Computed values

pyrite-type As₂Pt was studied in r2SCAN with spin–orbit coupling (remark: The undoped crystal's own electrons and holes change the coefficient by 10 μV/K or more up to 10¹⁹ per cm³ at 600 K and up to 10¹⁹ at 900 K, and the second set's often at heavier doping and lower temperature too. Those values hang on the gap, and on giving electrons and holes the same relaxation time. r2SCAN usually makes a gap too narrow. HSE06 gives these bands a gap of 0.64 eV), where its Seebeck coefficient S of the undoped material at room temperature equals -71 μV K⁻¹, its Seebeck coefficient S of the undoped material at 600 K equals -16 μV K⁻¹ and its Seebeck coefficient S of the undoped material at 900 K equals 1 μV K⁻¹.

monoclinic AlCuTe₂ (space group Pm, monoclinic) was studied in HSE06 with spin–orbit coupling, where its intrinsic Seebeck coefficient along the direction of highest electrical conductivity at 600 K equals 409 μV K⁻¹, its intrinsic Seebeck coefficient along the direction of highest electrical conductivity at 900 K equals 161 μV K⁻¹, its zero-doping Seebeck coefficient at 600 K in the second most conductive principal direction equals -602 μV K⁻¹, its zero-doping Seebeck coefficient at 900 K in the second most conductive principal direction equals -404 μV K⁻¹, its intrinsic thermopower along the third most conductive direction at 600 K equals -99 μV K⁻¹ and its intrinsic thermopower along the third most conductive direction at 900 K equals -135 μV K⁻¹.

tetragonal CaNPSr₂ (space group P4/mmm, tetragonal) was studied in r2SCAN with spin–orbit coupling (remark: The undoped crystal's own electrons and holes change the coefficient by 10 μV/K or more up to 10¹⁹ per cm³ at 900 K, and the second set's often at heavier doping and lower temperature too. Those values hang on the gap, and on giving electrons and holes the same relaxation time. r2SCAN usually makes a gap too narrow. HSE06 gives these bands a gap of 1.06 eV), where its Seebeck coefficient S of the undoped material at 600 K equals -127 μV K⁻¹ and its Seebeck coefficient S of the undoped material at 900 K equals -82 μV K⁻¹.

rhombohedral AsGaSZn (space group R3m, rhombohedral) was studied in HSE06 with spin–orbit coupling, where its intrinsic a-axis thermopower at 900 K equals -304 μV K⁻¹ and its undoped thermopower at 900 K with ∇T along c equals -1024 μV K⁻¹.

orthorhombic AsTeTi (space group Immm, orthorhombic) was studied in r2SCAN with spin–orbit coupling (remark: The undoped crystal's own electrons and holes change the coefficient by 10 μV/K or more up to 10²¹ per cm³ at 300 K, up to 10²¹ at 600 K and up to 10²¹ at 900 K, and the second set's often at heavier doping and lower temperature too. Those values, of which some even have their sign reversed, hang on the overlap, and on giving electrons and holes the same relaxation time. r2SCAN can close a real gap. HSE06 gives these bands no gap), where its Seebeck coefficient S of the undoped material at room temperature equals 11 μV K⁻¹, its Seebeck coefficient S of the undoped material at 600 K equals -6 μV K⁻¹ and its Seebeck coefficient S of the undoped material at 900 K equals -22 μV K⁻¹.

Within r2SCAN with spin–orbit coupling, tetragonal BPSi₂ (space group I4̄2d, tetragonal) (remark: The undoped crystal's own electrons and holes change the coefficient by 10 μV/K or more up to 10¹⁸ per cm³ at 600 K and up to 10¹⁹ at 900 K, and the second set's often at heavier doping and lower temperature too. Those values hang on the gap, and on giving electrons and holes the same relaxation time. r2SCAN usually makes a gap too narrow. HSE06 gives these bands a gap of 0.93 eV) is found to have an intrinsic a-axis thermopower at room temperature of -232 μV K⁻¹, an intrinsic a-axis thermopower at 600 K of -109 μV K⁻¹, an intrinsic a-axis thermopower at 900 K of -64 μV K⁻¹, an undoped thermopower at room temperature with ∇T along c of 752 μV K⁻¹, an undoped thermopower at 600 K with ∇T along c of 384 μV K⁻¹ and an undoped thermopower at 900 K with ∇T along c of 289 μV K⁻¹.

monoclinic P₃Sr (space group C2/m, monoclinic) was studied in HSE06 with spin–orbit coupling, where its intrinsic Seebeck coefficient along the direction of highest electrical conductivity at room temperature equals 144 μV K⁻¹, its intrinsic Seebeck coefficient along the direction of highest electrical conductivity at 600 K equals 160 μV K⁻¹, its intrinsic Seebeck coefficient along the direction of highest electrical conductivity at 900 K equals 146 μV K⁻¹, its zero-doping Seebeck coefficient at room temperature in the second most conductive principal direction equals -295 μV K⁻¹, its zero-doping Seebeck coefficient at 600 K in the second most conductive principal direction equals -191 μV K⁻¹ and its zero-doping Seebeck coefficient at 900 K in the second most conductive principal direction equals -149 μV K⁻¹.

Within HSE06 with spin–orbit coupling, stannite-type CdCu₂SiTe₄ is found to have a Seebeck coefficient S of the undoped material at 600 K of -280 μV K⁻¹ and a Seebeck coefficient S of the undoped material at 900 K of -193 μV K⁻¹.

Within HSE06 with spin–orbit coupling, monoclinic BaP₃Pt₂ (space group P2₁/c, monoclinic) is found to have an intrinsic Seebeck coefficient along the direction of highest electrical conductivity at room temperature of 310 μV K⁻¹, an intrinsic Seebeck coefficient along the direction of highest electrical conductivity at 600 K of 137 μV K⁻¹, an intrinsic Seebeck coefficient along the direction of highest electrical conductivity at 900 K of 68 μV K⁻¹, a zero-doping Seebeck coefficient at room temperature in the second most conductive principal direction of 252 μV K⁻¹, a zero-doping Seebeck coefficient at 600 K in the second most conductive principal direction of 201 μV K⁻¹ and a zero-doping Seebeck coefficient at 900 K in the second most conductive principal direction of 129 μV K⁻¹.

Cu2MgSe2 (space group R-3m) was studied in r2SCAN with spin–orbit coupling (remark: The undoped crystal's own electrons and holes change the coefficient by 10 μV/K or more up to 10¹⁸ per cm³ at 600 K and up to 10¹⁹ at 900 K, and the second set's often at heavier doping and lower temperature too. Those values, of which some even have their sign reversed, hang on the gap, and on giving electrons and holes the same relaxation time. r2SCAN usually makes a gap too narrow. HSE06 gives these bands a gap of 1.27 eV), where its intrinsic a-axis thermopower at 600 K equals -459 μV K⁻¹, its intrinsic a-axis thermopower at 900 K equals -292 μV K⁻¹, its undoped thermopower at 600 K with ∇T along c equals -382 μV K⁻¹ and its undoped thermopower at 900 K with ∇T along c equals -236 μV K⁻¹.

Within r2SCAN with spin–orbit coupling, TlCuZrS3 (space group Cmcm) (remark: The undoped crystal's own electrons and holes change the coefficient by 10 μV/K or more up to 10¹⁹ per cm³ at 900 K, and the second set's often at heavier doping and lower temperature too. Those values hang on the gap, and on giving electrons and holes the same relaxation time. r2SCAN usually makes a gap too narrow) is found to have an intrinsic a-axis thermopower at 600 K of -105 μV K⁻¹, an intrinsic a-axis thermopower at 900 K of -128 μV K⁻¹, an intrinsic Seebeck coefficient along the b axis at 600 K of -693 μV K⁻¹, an intrinsic Seebeck coefficient along the b axis at 900 K of -165 μV K⁻¹, an undoped thermopower at 600 K with ∇T along c of 596 μV K⁻¹ and an undoped thermopower at 900 K with ∇T along c of 483 μV K⁻¹.

Within r2SCAN with spin–orbit coupling, rhombohedral O₃Rb₂Sn₂ (space group R3̄m, rhombohedral) is found to have an intrinsic a-axis thermopower at 600 K of 281 μV K⁻¹, an intrinsic a-axis thermopower at 900 K of 172 μV K⁻¹, an undoped thermopower at 600 K with ∇T along c of 287 μV K⁻¹ and an undoped thermopower at 900 K with ∇T along c of 138 μV K⁻¹.